Within DFT-r2SCAN, In3N3Sc2Zr4 (C2/c) is found to have a volume of the conventional unit cell (48 atoms) of 835.7 Å³.